With r2SCAN+rVV10, we obtain for C11H9CuN2O6P (space group P-1) an elastic constant (C24) of 6.3 GPa, an elastic constant (C25) of -1.5 GPa, an elastic constant (C26) of -10.0 GPa, an elastic constant (C34) of 18.3 GPa, an elastic constant (C35) of -0.4 GPa and an elastic constant (C36) of -3.6 GPa.
With r2SCAN+rVV10, we obtain for Tl2Hg2PdCl8 (space group C2/m) an elastic constant (C11) of 47.9 GPa, an elastic constant (C12) of 13.3 GPa, an elastic constant (C13) of 16.8 GPa, an elastic constant (C22) of 38.2 GPa, an elastic constant (C23) of 11.0 GPa and an elastic constant (C33) of 31.4 GPa.
Calculations on CdSb2 (space group Pna2_1) with r2SCAN+rVV10 and r2SCAN yield an elastic constant (C44) of 24.5 GPa, an elastic constant (C55) of 16.6 GPa and an elastic constant (C66) of 16.7 GPa.
Calculations on EuB5O7F3 (space group Cmc21) with r2SCAN yield an elastic constant (C44) of 13.4 GPa, an elastic constant (C55) of 96.4 GPa and an elastic constant (C66) of 12.1 GPa.
With r2SCAN, we obtain for Na3Sc2(PO4)3 (space group Cc) an elastic constant (C11) of 158 GPa, an elastic constant (C12) of 59.5 GPa, an elastic constant (C13) of 64.3 GPa, an elastic constant (C22) of 179 GPa, an elastic constant (C23) of 62.0 GPa and an elastic constant (C33) of 105 GPa.
With r2SCAN+rVV10, we obtain for Co(C10H8N2)(C2O4) (space group C2) an elastic constant (C46) of 0.0 GPa.
With r2SCAN, we obtain for Pd4Pt4Ga (space group I4/mmm) an elastic constant (C11) of 304 GPa, an elastic constant (C12) of 152 GPa, an elastic constant (C13) of 204 GPa, an elastic constant (C33) of 270 GPa, an elastic constant (C44) of 84.7 GPa and an elastic constant (C66) of 37.8 GPa.
With r2SCAN, we obtain for BiMg2IrO8 (space group Cmmm) an elastic constant (C44) of 71.7 GPa, an elastic constant (C55) of 87.0 GPa and an elastic constant (C66) of 26.2 GPa.
With r2SCAN+rVV10, we obtain for InOBr (space group Pmmn) an elastic constant (C44) of 9.8 GPa, an elastic constant (C55) of 13.9 GPa and an elastic constant (C66) of 44.5 GPa.
Calculations on Mn4As3P (space group Pmm2) with r2SCAN yield an elastic constant (C44) of 62.0 GPa, an elastic constant (C55) of 36.6 GPa and an elastic constant (C66) of 62.8 GPa.
Calculations on NH4HF2 (space group Pmna) with r2SCAN+rVV10 yield an elastic constant (C11) of 49.7 GPa, an elastic constant (C12) of 18.8 GPa, an elastic constant (C13) of 22.9 GPa, an elastic constant (C22) of 34.6 GPa, an elastic constant (C23) of 24.0 GPa and an elastic constant (C33) of 53.6 GPa.
With r2SCAN+rVV10, we obtain for Mg2In4Bi3 (space group P-1) an elastic constant (C11) of 52.6 GPa, an elastic constant (C12) of 34.5 GPa, an elastic constant (C13) of 35.9 GPa, an elastic constant (C22) of 57.3 GPa, an elastic constant (C23) of 32.2 GPa and an elastic constant (C33) of 51.0 GPa.